Y6Pt5Cu (space group Immm) / r2SCAN / Im ε_inter at ħω = 3 eV 5.6 / Im ε_inter at ħω = 5 eV 13
Nb2CAs MAX phase (space group P63/mmc) / r2SCAN / Im ε_inter at ħω = 0.5 eV 17 / Im ε_inter at ħω = 0.75 eV 26 / Im ε_inter at ħω = 1 eV 40 / Im ε_inter at ħω = 1.25 eV 37 / Im ε_inter at ħω = 1.5 eV 29 / Im ε_inter at ħω = 2 eV 21
Mg8Ni2In3 (space group Cmmm) / r2SCAN / Im ε_inter at ħω = 0.5 eV 105 / Im ε_inter at ħω = 0.75 eV 67 / Im ε_inter at ħω = 1 eV 43 / Im ε_inter at ħω = 1.25 eV 29 / Im ε_inter at ħω = 1.5 eV 25 / Im ε_inter at ħω = 2 eV 23
Sb₃Te (space group Pmm2, orthorhombic) / r²SCAN+rVV10 / Im ε_inter at ħω = 3 eV 5.0 / Im ε_inter at ħω = 5 eV 1.7
In₂Mg₂LaCa₂ (space group R3̄m, rhombohedral) / r2SCAN / Im ε_inter at ħω = 0.5 eV 25 / Im ε_inter at ħω = 0.75 eV 32 / Im ε_inter at ħω = 1 eV 35 / Im ε_inter at ħω = 1.25 eV 21 / Im ε_inter at ħω = 1.5 eV 22 / Im ε_inter at ħω = 2 eV 18
Rh₄ZrHfMg₂ (space group P4/mmm, tetragonal) / r2SCAN / Im ε_inter at ħω = 3 eV 10 / Im ε_inter at ħω = 5 eV 13
Yb2Co12P7 (space group P-6) / r2SCAN / Im ε_inter at ħω = 0.5 eV 54 / Im ε_inter at ħω = 0.75 eV 38 / Im ε_inter at ħω = 1 eV 34 / Im ε_inter at ħω = 1.25 eV 30 / Im ε_inter at ħω = 1.5 eV 27 / Im ε_inter at ħω = 2 eV 22
IrRuTi₂ (space group P4/mmm, tetragonal) / r2SCAN / Im ε_inter at ħω = 3 eV 29 / Im ε_inter at ħω = 5 eV 15
NbTa₂ (space group P3̄m1, trigonal) / r2SCAN / Im ε_inter at ħω = 0.5 eV 144 / Im ε_inter at ħω = 0.75 eV 37 / Im ε_inter at ħω = 1 eV 17 / Im ε_inter at ħω = 1.25 eV 13 / Im ε_inter at ħω = 1.5 eV 11 / Im ε_inter at ħω = 2 eV 9.3
CoNbB₄ (space group P6/mmm, hexagonal) / r2SCAN / Im ε_inter at ħω = 0.5 eV 55 / Im ε_inter at ħω = 0.75 eV 48 / Im ε_inter at ħω = 1 eV 37 / Im ε_inter at ħω = 1.25 eV 33 / Im ε_inter at ħω = 1.5 eV 30 / Im ε_inter at ħω = 2 eV 22
Nb3Sb (space group Pm-3n) / r2SCAN / Im ε_inter at ħω = 3 eV 22 / Im ε_inter at ħω = 5 eV 9.0
SnAuPdCa (space group F4̄3m, cubic) / r2SCAN / Im ε_inter at ħω = 0.5 eV 47 / Im ε_inter at ħω = 0.75 eV 39 / Im ε_inter at ħω = 1 eV 22 / Im ε_inter at ħω = 1.25 eV 19 / Im ε_inter at ħω = 1.5 eV 35 / Im ε_inter at ħω = 2 eV 10
Zn₃Pd₄CaSr₂ (space group P4̄m2, tetragonal) / r2SCAN / Im ε_inter at ħω = 3 eV 7.7 / Im ε_inter at ħω = 5 eV 3.9
Bi₂GaBa (space group P4/mmm, tetragonal) / r²SCAN+rVV10 / Im ε_inter at ħω = 0.5 eV 58 / Im ε_inter at ħω = 0.75 eV 56 / Im ε_inter at ħω = 1 eV 33 / Im ε_inter at ħω = 1.25 eV 29 / Im ε_inter at ħω = 1.5 eV 29 / Im ε_inter at ħω = 2 eV 19
PtPd₂LaP (space group P4/nmm, tetragonal) / r2SCAN / Im ε_inter at ħω = 3 eV 11 / Im ε_inter at ħω = 5 eV 7.2
IrRh (space group P4/mmm, tetragonal) / r2SCAN / Im ε_inter at ħω = 0.5 eV 125 / Im ε_inter at ħω = 0.75 eV 69 / Im ε_inter at ħω = 1 eV 51 / Im ε_inter at ħω = 1.25 eV 45 / Im ε_inter at ħω = 1.5 eV 44 / Im ε_inter at ħω = 2 eV 37
Cu5Si (space group Cmmm) / r2SCAN / Im ε_inter at ħω = 0.5 eV 95 / Im ε_inter at ħω = 0.75 eV 29 / Im ε_inter at ħω = 1 eV 17 / Im ε_inter at ħω = 1.25 eV 11 / Im ε_inter at ħω = 1.5 eV 7.1 / Im ε_inter at ħω = 2 eV 6.0
ReTb₂B₆ (space group Pbam, orthorhombic) / r2SCAN / Im ε_inter at ħω = 0.5 eV 21 / Im ε_inter at ħω = 0.75 eV 24 / Im ε_inter at ħω = 1 eV 20 / Im ε_inter at ħω = 1.25 eV 16 / Im ε_inter at ħω = 1.5 eV 12 / Im ε_inter at ħω = 2 eV 12
Sn₆Cu₄Zr₃ (space group I4/mmm, tetragonal) / r2SCAN / Im ε_inter at ħω = 3 eV 18 / Im ε_inter at ħω = 5 eV 11
Ba2PtRhN2 (space group Pmmm) / r2SCAN / Im ε_inter at ħω = 3 eV 5.6 / Im ε_inter at ħω = 5 eV 4.3
SrCa2Ga2Si2 (space group Immm) / r2SCAN / Im ε_inter at ħω = 3 eV 14 / Im ε_inter at ħω = 5 eV 7.1
PtNb₂Si₂ (space group C2/m, monoclinic) / r2SCAN / Im ε_inter at ħω = 3 eV 16 / Im ε_inter at ħω = 5 eV 11
RhTeS₂ (space group R3̄m, rhombohedral) / r2SCAN / Im ε_inter at ħω = 0.5 eV 2.3 / Im ε_inter at ħω = 0.75 eV 7.2 / Im ε_inter at ħω = 1 eV 12 / Im ε_inter at ħω = 1.25 eV 16 / Im ε_inter at ħω = 1.5 eV 19 / Im ε_inter at ħω = 2 eV 19
In₃Rh₂Ti₂Zr (space group Amm2, orthorhombic) / r2SCAN / Im ε_inter at ħω = 0.5 eV 74 / Im ε_inter at ħω = 0.75 eV 56 / Im ε_inter at ħω = 1 eV 46 / Im ε_inter at ħω = 1.25 eV 40 / Im ε_inter at ħω = 1.5 eV 35 / Im ε_inter at ħω = 2 eV 22